First-principles data

| Crystal | Space group | Case | Method | Remark | Result |
|---|---|---|---|---|---|
| hexagonal LaIr$_{6}$Si$_{4}$ | P$\bar{6}$m2, #187 | - | DFT-r2SCAN | - | 5d-projected local density of states at the Fermi level per eV per lanthanum atom 0.20; 4f-projected local density of states at the Fermi level per eV per lanthanum atom 0.038; 5d-projected local density of states at the Fermi level per eV per iridium atom 0.35; 3p-projected local density of states at the Fermi level per eV per silicon atom 0.098 |
| Mn3IrTe8 | R-3m | - | r2SCAN+rVV10 | - | net magnetic moment μ 0.73 Bohr magnetons per atom |
| tetragonal V$_{2}$Ni$_{9}$Cu | P4/mmm, #123 | - | DFT-r2SCAN | - | optical dielectric constant (real part, 633 nm) -11; absorptive part ε$_{2}$ of the complex permittivity for 633 nm light 46 |
| hexagonal YCu$_{2}$In$_{3}$ | P6/mmm, #191 | - | DFT-r2SCAN | - | number of 4d electrons per yttrium atom in filled states 2.1; occupied Y 4d band centre relative to E$_{F}$ -2.07 eV; number of 3d electrons per copper atom in filled states 9.7; occupied Cu 3d band centre relative to E$_{F}$ -3.66 eV; number of 5s electrons per indium atom in filled states 1.0; occupied In 5s band centre relative to E$_{F}$ -6.71 eV |
| BaAgScTe2Se | Cmcm | Se vacancy | r2SCAN+rVV10 with HSE06 band edges | further charges may be stable; By its imaginary polar vibration the perfect crystal would distort at 0 K, and these numbers are for the undistorted form | charge-state transition level (2+/+) referenced to the VBM 0.25 eV; charge-state transition level (2+/+) under the CBM 0.99 eV; charge-state transition level (+/0) referenced to the VBM 0.26 eV; charge-state transition level (+/0) under the CBM 0.98 eV |
| hexagonal UPH | P$\bar{6}$m2, #187 | - | DFT-r2SCAN | - | net magnetic moment μ 0.67 Bohr magnetons per atom |
| tetragonal Sr$_{2}$Mg$_{4}$Sn$_{3}$Bi | P$\bar{4}$m2, #115 | neutral $\mathrm{Mg_{Sn}}$ defect (5-fold site), 30 atoms/cell | DFT-r2SCAN | - | mean outward relaxation of the nearest neighbours around the defect 0.041 Å; largest host-atom relaxation distance 0.083 Å |
| hexagonal RbCd(CO$_{3}$)F | P$\bar{6}$c2, #188 | - | DFT-r2SCAN | - | EFG tensor eigenvalue V$_{zz}$ for F 8.14 ×10²¹ V/m²; F-site field-gradient asymmetry parameter 0.00 |